Calculated properties

DFT (r2SCAN) predicts that gittinsite (CaZrSi2O7) has a strongest infrared line of 920 cm-1, a strongest infrared line's intensity of 2197 km/mol, a total infrared intensity of 10694 km/mol and a highest polar longitudinal frequency of 1103 cm-1.
DFT (r2SCAN) gives Ba1 In6 Pt4 (space group P-6m2) a plasma frequency of 4.76 eV, a rms Fermi velocity of 7.36 ×10⁵ m/s, a resistivity times mean free path of 17.2 ×10⁻¹⁶ Ω m², a lowest plasma frequency of 3.51 eV, a highest plasma frequency of 6.57 eV and a resistivity times mean free path along best axis of 9.73 ×10⁻¹⁶ Ω m².
DFT (r2SCAN) gives Au2 Ba1 Ge1 (space group I-4m2) a plasma frequency of 2.51 eV, a rms Fermi velocity of 4.30 ×10⁵ m/s, a resistivity times mean free path of 35.6 ×10⁻¹⁶ Ω m², a lowest plasma frequency of 2.31 eV, a highest plasma frequency of 2.86 eV and a resistivity times mean free path along best axis of 33.3 ×10⁻¹⁶ Ω m².
r2SCAN+rVV10 gives Ag3 Hf1 Li1 Te4 (space group P-43m) a formation energy of -0.53 eV per atom.
DFT (r2SCAN) predicts that Bi substituting for Se (next to 3 Cd and 1 Ga) in AgCd2GaS2Se2 (space group Cm) (1 in 8) has a lattice constant a of 15.38 Å, a lattice constant b of 4.067 Å, a lattice constant c of 7.303 Å, a mean distance from the doped site to its 4 nearest neighbours of 2.795 Å and a change in volume per atom of 1.858 %.
DFT (r2SCAN) gives Ba3 Na2 Pd1 (space group Cmmm) a colour CIELAB (L*) of 82, a colour CIELAB (a*) of -5, a colour CIELAB (b*) of 20 and a colour CIELAB (C*) of 21.
PET-OMAD-S (machine-learned potential) gives Ge2 Pb1 Pt3 Ti3 (space group I-4m2) a shear modulus (Hill average) of 57.49 GPa, a Young's modulus (Hill average) of 152.6 GPa, an elastic constant C11 of 232.9 GPa, an elastic constant C12 of 88.68 GPa, an elastic constant C13 of 120.0 GPa and an elastic constant C33 of 201.1 GPa.
DFT (PBEsol) predicts that In1 O2 S1 Y1 (space group P4mm) has a static dielectric constant of 12.8.